Computed values

Within r2SCAN+rVV10, La2Si2O7(011) [P21/c] grown on WO3(001) [P4/nmm] is found to have an ideal work of separation of 0.455 J m⁻², a minimum interfacial distance of 2.51 Å and an interfacial dipole of -2.38 eV.
Within r2SCAN+rVV10, AgGaSe2(101) [I-42d] grown on Ba2PdF6(100) [Cmce] is found to have an ideal work of separation of 0.656 J m⁻², a minimum interfacial distance of 1.93 Å and an interfacial dipole of 1.16 eV.
Y2SiO5(10-1) [C2/c] grown on CuI(10-10) [P63mc] was studied in r2SCAN+rVV10, where its ideal work of separation equals 0.492 J m⁻², its minimum interfacial distance equals 1.97 Å and its interfacial dipole equals -0.706 eV.
Within r2SCAN+rVV10, Pd2B(101) [Pnnm] grown on Ba5Ta4O15(0001) [P-3m1] (remark: this method failed a lab check: work of separation) is found to have an ideal work of separation of 0.852 J m⁻².
Within r2SCAN+rVV10, GeO2(101) [P42/mnm] grown on SrCaSn(001) [Pnma] is found to have an ideal work of separation of 1.49 J m⁻², a minimum interfacial distance of 2.21 Å and an interfacial dipole of 2.75 eV.
GdVO4(100) [I41/amd] grown on YVO4(100) [I41/amd] was studied in r2SCAN+rVV10, where its ideal work of separation equals 1.58 J m⁻², its minimum interfacial distance equals 2.30 Å and its interfacial dipole equals -0.08 eV.
NiAl(110)/WSi2(110) was studied in r2SCAN+rVV10, where its ideal work of separation equals 3.49 J m⁻², its work of adhesion (limited to the metal's work of cohesion) equals 3.49 J m⁻², its wetting angle equals 42 ° and its equilibrium interfacial distance d_0 equals 2.14 Å.
Y2C(0001) [R-3m] grown on ZrO2(111) [Fm-3m] was studied in r2SCAN+rVV10 (remark: this method failed a lab check: work of separation), where its ideal work of separation equals 1.86 J m⁻².
Within r2SCAN+rVV10, MgF2(110) [P42/mnm] grown on CdSe(110) [F-43m] is found to have an ideal work of separation of 0.291 J m⁻², a minimum interfacial distance of 2.43 Å and an interfacial dipole of -0.0413 eV.
Within r2SCAN+rVV10, Pb(001)/Ti-terminated TiB2(0001) is found to have an ideal work of separation of 2.75 J m⁻², a work of adhesion (limited to the metal's work of cohesion) of 0.93 J m⁻², a wetting angle of 0 ° and an equilibrium interfacial distance d_0 of 2.40 Å.
Within r2SCAN+rVV10, La2O3(0001) [P-3m1] grown on Ba5Nb4O15(0001) [P-3m1] is found to have an ideal work of separation of 0.806 J m⁻², a minimum interfacial distance of 2.47 Å and an interfacial dipole of 1.44 eV.
Within r2SCAN+rVV10, Cu2GeTe3(101) [Imm2] grown on Al(111) [Fm-3m] is found to have an ideal work of separation of 1.22 J m⁻², a minimum interfacial distance of 2.50 Å and a CPD of 0.56 eV.
TiTc(110) [Pm-3m] grown on MgO(100) [Fm-3m] was studied in r2SCAN+rVV10 (remark: this method failed a lab check: work of separation), where its ideal work of separation equals 0.855 J m⁻².
Within r2SCAN+rVV10, Ni(100) [Fm-3m] grown on Te(10-10) [P3121] (remark: this method failed a lab check: work of separation) is found to have an ideal work of separation of 2.46 J m⁻².
Within r2SCAN+rVV10, K3Bi(10-11) [P63/mmc] grown on K2HgO2(101) [I4/mmm] is found to have an ideal work of separation of 0.56 J m⁻², a minimum interfacial distance of 2.59 Å and an interfacial dipole of 1.20 eV.
Within r2SCAN+rVV10, YRh2(100) [Fd-3m] grown on LiCl(100) [Fm-3m] (remark: this method failed a lab check: work of separation) is found to have an ideal work of separation of 0.66 J m⁻².
TaC(100) [Fm-3m] grown on Bi(0001) [R-3m] was studied in r2SCAN+rVV10, where its ideal work of separation equals 0.711 J m⁻², its minimum interfacial distance equals 2.91 Å and its CPD equals -0.501 eV.
P6/mmm MgB2(10-11) on Fm-3m TiN(100) was studied in r2SCAN+rVV10, where its ideal work of separation equals 1.79 J m⁻², its minimum interfacial distance equals 1.56 Å and its CPD equals 0.791 eV.
Within r2SCAN+rVV10, Pd(111) on Ta-ended TaN(0001) (tungsten carbide structure) (remark: this method failed its lab check) is found to have an ideal work of separation of 5.76 J m⁻², a work of adhesion (limited to the metal's work of cohesion) of 3.78 J m⁻² and a wetting angle of 0 °.
Within r2SCAN+rVV10, RuAl(111) [Pm-3m] grown on B(10-11) [R-3m] (remark: this method failed a lab check: work of separation) is found to have an ideal work of separation of 4.24 J m⁻².
P4/mmm TiAl(101) on P21/c Mg3P2O8(011) was studied in r2SCAN+rVV10 (remark: this method failed a lab check: work of separation), where its ideal work of separation equals 0.86 J m⁻².
Na(111) [Im-3m] grown on MoB2(10-14) [R-3m] was studied in r2SCAN+rVV10, where its ideal work of separation equals 1.43 J m⁻², its minimum interfacial distance equals 2.61 Å and its CPD equals -2.11 eV.
Within r2SCAN+rVV10, Au(111) [Fm-3m] grown on CaPtF6(01-12) [R-3] (remark: this method failed a lab check: work of separation) is found to have an ideal work of separation of 0.368 J m⁻².
F-43m CdTe(110) on C2/m CuNbO3(110), fit 2 was studied in r2SCAN+rVV10, where its ideal work of separation equals 0.542 J m⁻², its minimum interfacial distance equals 2.23 Å and its interfacial dipole equals -0.669 eV.
Within r2SCAN+rVV10, GaN(110) [F-43m] grown on MgF2(100) [P42/mnm] is found to have an ideal work of separation of 2.39 J m⁻², a minimum interfacial distance of 1.94 Å and an interfacial dipole of -0.88 eV.
Within r2SCAN+rVV10, YRh2(110) [Fd-3m] grown on Cr3Si(110) [Pm-3n] is found to have an ideal work of separation of 4.78 J m⁻², a minimum interfacial distance of 2.28 Å and a CPD of -0.0461 eV.
SrIn2P2(0001) [P63/mmc] grown on MoTe2(0001) [P63/mmc] was studied in r2SCAN+rVV10, where its ideal work of separation equals 0.76 J m⁻², its minimum interfacial distance equals 3.01 Å and its interfacial dipole equals -0.05 eV.
RbHgF3(110) [Pm-3m] grown on AlAs(110) [F-43m] was studied in r2SCAN+rVV10, where its ideal work of separation equals 2.08 J m⁻², its minimum interfacial distance equals 1.69 Å and its interfacial dipole equals 0.36 eV.
Within r2SCAN+rVV10, Fe3O4(110) [Fd-3m] grown on NiAl(110) [Pm-3m] is found to have an ideal work of separation of 2.69 J m⁻², a minimum interfacial distance of 1.81 Å and a CPD of 0.294 eV.
Im-3m W(100) on P2/c InTaO4(010) was studied in r2SCAN+rVV10 (remark: this method failed a lab check: work of separation), where its ideal work of separation equals 2.92 J m⁻².
Within r2SCAN+rVV10, P6/mmm TiB2(10-12) on I4/mmm K2HgO2(001) (remark: this method failed a lab check: work of separation) is found to have an ideal work of separation of 2.63 J m⁻².
Within r2SCAN+rVV10, P63/mmc Hf3Al3C5(0001) on I4/mmm TiAl3(001) is found to have an ideal work of separation of 3.00 J m⁻², a minimum interfacial distance of 2.63 Å and a CPD of -0.923 eV.